Calculated properties

When CaSbSn<sub>2</sub> [P4/mmm] (-4.5% biaxial strain parallel to (001), zero out-of-plane strain) is calculated with r2SCAN, the ⟨d<sub>NN</sub>⟩ is 3.134 angstrom, the distance from calcium to the closest atom in its first coordination shell is 3.134 angstrom and the longest Ca–X distance (X = first-shell neighbor) is 3.350 angstrom.
When A15 GeV<sub>3</sub> [Pm-3n] (ε = +3% along [110], all other strain components zero) is calculated with r2SCAN, the ⟨d<sub>NN</sub>⟩ is 2.446 angstrom, the distance from germanium to the closest atom in its first coordination shell is 2.662 angstrom and the longest Ge–X distance (X = first-shell neighbor) is 2.685 angstrom.
When GeNbPt(11-20) [P-6m2] (film thickness 8.6 Å) is calculated with r2SCAN, the ⟨d<sub>NN</sub>⟩ is 2.570 angstrom, the separation of the film's two opposite outermost atomic planes is 6.721 angstrom and the shortest interatomic distance is 2.394 angstrom.
When Al<sub>4</sub>IrNi<sub>2</sub>Rh(11-20) [R-3m] (film thickness 6.2 Å) is calculated with r2SCAN, the ⟨d<sub>NN</sub>⟩ is 2.495 angstrom, the separation of the film's two opposite outermost atomic planes is 4.338 angstrom and the shortest interatomic distance is 2.438 angstrom.
We ran r2SCAN on Ba<sub>2</sub>Ga<sub>4</sub>Hg<sub>3</sub>Pd [P-4m2] (at the lattice parameters of Ba<sub>2</sub>PdAu<sub>3</sub>Ga<sub>4</sub>) and found that its ⟨d<sub>NN</sub>⟩ is 2.807 angstrom and its mean first-shell distance at the Hg site is 2.672 angstrom.
When ClF<sub>3</sub>H<sub>2</sub>Na<sub>2</sub> [Pm] (+4.5% biaxial strain parallel to (001), zero out-of-plane strain) is calculated with HSE06, the ⟨d<sub>NN</sub>⟩ is 1.478 angstrom, the distance from sodium to the closest atom in its first coordination shell is 2.254 angstrom and the longest Na–X distance (X = first-shell neighbor) is 2.980 angstrom.
We ran r2SCAN on Cr<sub>2</sub>O<sub>7</sub>P<sub>2</sub> [P2<sub>1</sub>/c] (at the lattice parameters of Co<sub>2</sub>P<sub>2</sub>O<sub>7</sub>) and found that its ⟨d<sub>NN</sub>⟩ is 1.598 angstrom and its average nearest-neighbor distance at the 6-coordinate Cr site is 2.134 angstrom.
We ran r2SCAN on AuY<sub>2</sub>(010) [Pnma] (film thickness 14.7 Å) and found that its ⟨d<sub>NN</sub>⟩ is 2.891 angstrom, its separation of the film's two opposite outermost atomic planes is 12.55 angstrom and its shortest interatomic distance is 2.847 angstrom.
When C<sub>4</sub>H<sub>10</sub>N<sub>4</sub>O<sub>2</sub> [P2<sub>1</sub>/c] (+1.8% [010]/[001] shear strain) is calculated with HSE06+D3, the ⟨d<sub>NN</sub>⟩ is 1.085 angstrom, the distance from hydrogen to the closest atom in its first coordination shell is 0.991 angstrom and the longest H–X distance (X = first-shell neighbor) is 1.094 angstrom.
When Ge<sub>2</sub>S<sub>3</sub>Se [Pm] (+2% biaxial strain parallel to (100), zero out-of-plane strain) is calculated with r2SCAN+rVV10, the ⟨d<sub>NN</sub>⟩ is 2.447 angstrom, the distance from germanium to the closest atom in its first coordination shell is 2.415 angstrom and the longest Ge–X distance (X = first-shell neighbor) is 2.546 angstrom.
We ran r2SCAN on Al<sub>3</sub>Ge<sub>2</sub>PdSr<sub>3</sub> [P-62m] (at the lattice parameters of Ca<sub>3</sub>PdAl<sub>3</sub>Ge<sub>2</sub>) and found that its ⟨d<sub>NN</sub>⟩ is 2.803 angstrom and its average nearest-neighbor distance at the 15-coordinate Sr site is 3.294 angstrom.
We ran PBEsol on Bi<sub>2</sub>Ca<sub>2</sub>Cd(100) [Cmc2<sub>1</sub>] (film thickness 9.5 Å) and found that its ⟨d<sub>NN</sub>⟩ is 2.991 angstrom, its separation of the film's two opposite outermost atomic planes is 7.737 angstrom and its shortest interatomic distance is 2.869 angstrom.
When AuRuTa(110) [I4mm] (film thickness 9.3 Å) is calculated with r2SCAN, the ⟨d<sub>NN</sub>⟩ is 2.573 angstrom, the separation of the film's two opposite outermost atomic planes is 7.363 angstrom and the shortest interatomic distance is 2.458 angstrom.
When a (10-10) film of Fe3Al (about 9 Å thick ({10-10} on the underlying hexagonal axes), with Ru for the outermost Fe) is calculated with PBEsol, the ⟨d<sub>NN</sub>⟩ is 2.479 angstrom, the vertical height h between the lowest and highest atoms is 7.508 angstrom and the distance from a substituent to the closest unsubstituted atom of the slab is 2.460 angstrom.
When Al<sub>4</sub>NiRu<sub>3</sub> [Cmmm] (ε = +1.6% along [001], all other strain components zero) is calculated with r2SCAN, the ⟨d<sub>NN</sub>⟩ is 2.551 angstrom, the distance from nickel to the closest atom in its first coordination shell is 2.592 angstrom and the longest Ni–X distance (X = first-shell neighbor) is 3.049 angstrom.
When AuAgCl6 [P312] (+1.12% shear strain between [0001] and [1-100]) is calculated with r2SCAN, the ⟨d<sub>NN</sub>⟩ is 2.407 angstrom, the distance from chlorine to the closest atom in its first coordination shell is 2.378 angstrom and the longest Cl–X distance (X = first-shell neighbor) is 2.642 angstrom.
We ran r2SCAN on the (110) surface of Au2CuSn4 [C2/m] (11.6 Å film) and found that its ⟨d<sub>NN</sub>⟩ is 2.665 angstrom, its separation of the film's two opposite outermost atomic planes is 10.71 angstrom and its shortest interatomic distance is 2.607 angstrom.
When Cr2GdGe2 [I4/mmm, no. 139] (constrained to the NpCr2Ge2 lattice) is calculated with PBEsol, the ⟨d<sub>NN</sub>⟩ is 2.556 angstrom and the average nearest-neighbor distance at the 16-coordinate Gd site is 3.185 angstrom.
When SrAl4 [I4/mmm] (on the lattice of SrMg4) is calculated with r2SCAN, the ⟨d<sub>NN</sub>⟩ is 2.829 angstrom and the average nearest-neighbor distance at the 10-coordinate Al site is 3.314 angstrom.
When Pd<sub>4</sub>Sn(100) [Fdd2] (film thickness 9.6 Å) is calculated with r2SCAN, the ⟨d<sub>NN</sub>⟩ is 2.706 angstrom, the separation of the film's two opposite outermost atomic planes is 7.120 angstrom and the shortest interatomic distance is 2.682 angstrom.
When AlF<sub>6</sub>Rb<sub>3</sub> [I4/mmm] (at the lattice parameters of Cs<sub>3</sub>AlF<sub>6</sub>) is calculated with HSE06, the ⟨d<sub>NN</sub>⟩ is 2.164 angstrom and the mean first-shell distance at the Rb site is 2.896 angstrom.
When FePTe(001) [P2<sub>1</sub>/c] (film thickness 5.5 Å) is calculated with r2SCAN, the ⟨d<sub>NN</sub>⟩ is 2.283 angstrom, the separation of the film's two opposite outermost atomic planes is 3.620 angstrom and the shortest interatomic distance is 2.115 angstrom.
We ran r2SCAN+D3(BJ) on Al<sub>4</sub>Ga<sub>4</sub>Se<sub>7</sub>Te [P3m1] (+1.5% biaxial strain parallel to (0001), zero out-of-plane strain) and found that its ⟨d<sub>NN</sub>⟩ is 2.479 angstrom, its distance from gallium to the closest atom in its first coordination shell is 2.425 angstrom and its longest Ga–X distance (X = first-shell neighbor) is 2.602 angstrom.
We ran r2SCAN on ZrNi5As [P4/mmm] (on the lattice of ZrPd5As) and found that its ⟨d<sub>NN</sub>⟩ is 2.628 angstrom and its mean first-shell distance at the Ni site is 2.810 angstrom.
When Mo<sub>8</sub>TaW<sub>2</sub>(001) [C2/m] (film thickness 11.9 Å) is calculated with r2SCAN, the ⟨d<sub>NN</sub>⟩ is 2.624 angstrom, the separation of the film's two opposite outermost atomic planes is 10.98 angstrom and the shortest interatomic distance is 2.521 angstrom.
We ran PBEsol on a (11-20) surface slab of InMg<sub>2</sub>N (around 8 Å in thickness, indices relative to the ordered structure's axes, outermost In exchanged for Tl) and found that its ⟨d<sub>NN</sub>⟩ is 2.314 angstrom, its vertical height h between the lowest and highest atoms is 6.265 angstrom and its distance from a substituent to the closest unsubstituted atom of the slab is 3.108 angstrom.
When Sc2Bi2TeSe [P4mm] (+2% biaxial strain in the (100) plane, other dimensions held) is calculated with r2SCAN, the ⟨d<sub>NN</sub>⟩ is 2.922 angstrom, the distance from tellurium to the closest atom in its first coordination shell is 2.907 angstrom and the longest Te–X distance (X = first-shell neighbor) is 3.101 angstrom.
When a freestanding sheet of Hf<sub>2</sub>NbTe<sub>2</sub> [I4/mmm] (2-layer) is calculated with r2SCAN+D3(BJ), the ⟨d<sub>NN</sub>⟩ is 2.938 angstrom, the vertical height h between the lowest and highest atoms is 14.96 angstrom and the mean layer spacing is 8.998 angstrom.
When orthorhombic NiSi [Pnma] (+4.5% biaxial strain parallel to (001), zero out-of-plane strain) is calculated with r2SCAN, the ⟨d<sub>NN</sub>⟩ is 2.309 angstrom, the distance from silicon to the closest atom in its first coordination shell is 2.309 angstrom and the longest Si–X distance (X = first-shell neighbor) is 2.779 angstrom.
We ran PBEsol on Co<sub>6</sub>Pd(11-20) [R-3m] (film thickness 3.8 Å) and found that its ⟨d<sub>NN</sub>⟩ is 2.314 angstrom, its separation of the film's two opposite outermost atomic planes is 2.820 angstrom and its shortest interatomic distance is 2.203 angstrom.
When Au<sub>3</sub>Sn<sub>3</sub>Sr(010) [Pmmn] (film thickness 11.2 Å) is calculated with r2SCAN, the ⟨d<sub>NN</sub>⟩ is 2.833 angstrom, the separation of the film's two opposite outermost atomic planes is 10.65 angstrom and the shortest interatomic distance is 2.675 angstrom.
When IrPt [I4<sub>1</sub>/amd] (at the lattice parameters of IrCo) is calculated with PBEsol, the ⟨d<sub>NN</sub>⟩ is 2.561 angstrom and the average nearest-neighbor distance at the 12-coordinate Pt site is 2.582 angstrom.